Task: estimate the r2SCAN+rVV10 result for DyScS$_{3}$ (R32, no. 155).
Answer: unit cell volume (hexagonal axes, Z = 6) 690.0 Å³